| crystal | symmetry | theory | result |
|---|---|---|---|
| K2TcFCl5 | I4mm | SevenNet-0 (machine-learned potential) | volume of the unit cell 481.0 Å³; number of formula units Z 2 |
| YMg9 | P-6m2, #187 | r2SCAN | volume of the unit cell 238.0 Å³; number of atoms in the cell 10 |